With r²SCAN, we obtain for RbSrCO3F in #187 a vibrational Helmholtz energy A_vib at 50 K of 75 meV/atom, a vibrational Helmholtz energy A_vib at 100 K of 72 meV/atom, a vibrational Helmholtz energy A_vib at 200 K of 56 meV/atom, a vibrational Helmholtz energy A_vib at 298 K of 32 meV/atom, a vibrational Helmholtz energy A_vib at 600 K of -76 meV/atom and a vibrational Helmholtz energy A_vib at 1000 K of -272 meV/atom.
Calculations on WYSrBaO6 in #3 with r²SCAN+U yield an electron effective mass of 0.88 m_e.
Calculations on K2Li2PtO4 in C2/m with r²SCAN yield a frequency of the lowest Γ-point optical mode (negative values denote imaginary frequencies) of 90.96 cm-1, a ⟨ε_∞⟩ of 4.120 and a zero-frequency electronic refractive index (directional average) of 2.030.
Calculations on ordered Ti0.75Hf0.25C in #65 with MACE-MPA-0 (machine-learned potential) yield a volume of 11 Å³/atom.
Calculations on the (010) facet of GaNiLa2Si2 in #44 (film thickness 6.3 Å) with HSE06 yield a work function of 3.3 eV.
Calculations on Cu3LaO6 in #11 with r²SCAN yield a volume of 12 Å³/atom.
With r²SCAN, we obtain for RaB2C2 in I4/mcm a B 2p electron count per atom (filled states) of 2.4, a C 2p electron count per atom (filled states) of 3.6 and a band center ε_2p − E_VBM of occupied C states of -3.27 eV.
Calculations on BiAtCl4 in #15 with r²SCAN+rVV10 yield a computed E_g^dir of 2.38 eV, a computed E_gap with SO coupling of 1.27 eV and a computed minimum direct band gap with spin-orbit coupling of 1.28 eV.
Calculations on tolbachite (CuCl2) with r²SCAN+rVV10 yield a computed E_g^dir of 1.21 eV.
With HSE06 + spin-orbit coupling, we obtain for electrons as charge carriers in CdI2-type SiS2 in #164 a Seebeck coefficient at 900 K and a carrier concentration of 1e+18 cm⁻³ of -702 μV/K, a Seebeck coefficient at 900 K and a carrier concentration of 1e+19 cm⁻³ of -503 μV/K, a Seebeck coefficient at 900 K and a carrier concentration of 1e+20 cm⁻³ of -306 μV/K and a Seebeck coefficient at 900 K and a carrier concentration of 1e+21 cm⁻³ of -118 μV/K.
With r²SCAN, we obtain for olivine-type Mg2SiSe4 (remark: without LO-TO splitting) a highest Γ-point phonon frequency of 465 cm-1.
Calculations on PdIrGe2Si2 in #166 with MACE-MPA-0 (machine-learned potential) yield a frequency of the lowest Γ-point optical mode (negative values denote imaginary frequencies) of 41.41 cm-1.
Calculations on CuCo3(PO4)4 in Pm with r²SCAN+U yield a B/G of 1.19, a P-wave velocity V_P of 5.75 km s⁻¹, a shear-wave speed c_s of 3.62 km s⁻¹, a Debye sound velocity v_D of 3.98 km s⁻¹, a Debye temperature of 526 K and a minimum lattice thermal conductivity of 1.4 W m-1 K-1.
With r²SCAN+rVV10, we obtain for SnPO3F in P21/c an O 2p electron count per atom (filled states) of 5.0, a band center ε_2p − E_VBM of occupied O states of -3.90 eV, a F 2p electron count per atom (filled states) of 5.5 and a band center ε_2p − E_VBM of occupied F states of -6.13 eV.
Calculations on Cu2Ni5Nb in #139 with r²SCAN yield a hyperbolic window width of 0.00 eV and a mean interband ε″ (800–2500 nm) of 53.
With r²SCAN, we obtain for La2PtGa10 in I4/mmm an imaginary part of the interband dielectric function at 3 eV of 19 and an imaginary part of the interband dielectric function at 5 eV of 7.7.